Computed values

Task: estimate the MACE-MPA-0 (machine-learned potential) result for BaSrPt2Ge6 (space group Amm2).
Answer: cell volume 434.4 Å³ and number of formula units Z 2

Q: What does TPSSh give for RbAgTe (space group P4/nmm, tetragonal)?
A: The unit cell volume (6 atoms) is 200.0 Å³.

Task: estimate the r2SCAN+D3(BJ) result for niobium ditelluride (NbTe2) (space group P6_3/mmc, hexagonal).
Answer: unit-cell volume 318.1 Å³ and number of atoms in the cell 12

Task: estimate the HISS result for ScLa2Y (space group I-4m2).
Answer: unit-cell volume (8 atoms) 278.1 Å³

Task: estimate the r2SCAN result for Ta3Al (space group Cmcm, orthorhombic).
Answer: cell volume V 277.4 Å³ and number of atoms in the cell 16

Q: What does MACE-MPA-0 (machine-learned potential) give for Mg3CdZnSeTe4 (space group Cm)?
A: The unit cell volume (20 atoms) is 650.6 Å³.

Q: What does MACE-MPA-0 (machine-learned potential) give for InGa3Al2Sb6 (space group P3m1, trigonal)?
A: The cell volume V is 370.0 Å³ and the number of atoms in the cell is 12.

Task: estimate the PBEsol result for Nb2WSi2 (space group P4/mbm, tetragonal).
Answer: unit cell volume (10 atoms) 150.6 Å³ and volume per atom 15.06 Å³

Task: estimate the LDA result for ordered Ge0.25Si0.75C (space group P3m1, trigonal).
Answer: unit cell volume 84.66 Å³ and number of atoms in the cell 8

Q: What does MACE-MPA-0 (machine-learned potential) give for BaCaHfZrO6 (space group I-4)?
A: The volume of the unit cell (20 atoms) is 284.6 Å³.

Task: estimate the PBEsol result for LiBiSe3 (space group R-3c, rhombohedral).
Answer: volume of the conventional unit cell (hexagonal axes, Z = 6) 722.0 Å³

Q: What does PBE give for CuZn (space group R-3m, rhombohedral)?
A: The unit cell volume (hexagonal axes) is 77.74 Å³, the number of formula units Z is 3 and the volume per atom is 12.96 Å³.

Task: estimate the r2SCAN+rVV10 result for BiGaTiS5 (space group P3).
Answer: volume of the conventional unit cell (Z = 8) 1429 Å³

Q: What does r2SCAN give for ordered Mg0.4Zn0.6Se0.6Te0.2S0.2 (space group Cm, monoclinic)?
A: The unit cell volume (20 atoms) is 490.8 Å³ and the volume per atom is 24.54 Å³.

Q: What does LDA give for 4H-germanium?
A: The unit-cell volume (8 atoms) is 178.4 Å³.

Q: What does r2SCAN give for Tb3CoGaS7 (space group P6_3, hexagonal)?
A: The unit-cell volume (Z = 2) is 493.0 Å³.

Task: estimate the r2SCAN result for Ti7In2SnB6N2 (space group P3m1, trigonal).
Answer: unit-cell volume (18 atoms) 215.1 Å³ and volume per atom 11.95 Å³

Q: What does LDA give for CuAuSn (space group I4/mmm, tetragonal)?
A: The volume of the unit cell is 208.3 Å³ and the number of formula units Z is 4.

Task: estimate the PET-OMat-S+D3(BJ) (machine-learned potential) result for InTe (space group P-6m2).
Answer: unit cell volume (Z = 4) 281.7 Å³ and volume per atom 35.22 Å³

Task: estimate the r2SCAN result for CaAg2GaS4 (space group I-42m, tetragonal).
Answer: cell volume V (16 atoms) 334.4 Å³ and volume per atom 20.90 Å³

Task: estimate the vdW-DF3-opt2 result for TaPd3 (space group P63/mmc).
Answer: volume of the unit cell (Z = 2) 122.0 Å³

Task: estimate the PBEsol result for Pb4CI4 (space group I4/mmm).
Answer: conventional cell volume 543.0 Å³ and number of formula units Z 2

Task: estimate the PBEsol result for Ga5AlN4As2 (space group P3m1, trigonal).
Answer: cell volume 174.9 Å³, number of formula units Z 1 and volume per atom 14.58 Å³

Task: estimate the PBEsol result for KLaHfO4 (space group P4/nmm, tetragonal).
Answer: unit cell volume 216.0 Å³ and number of atoms in the cell 14